Simulation summary

MS-PBEl run on full-Heusler TiFe₂Ge finished: formation energy from the elements = -0.55 eV/atom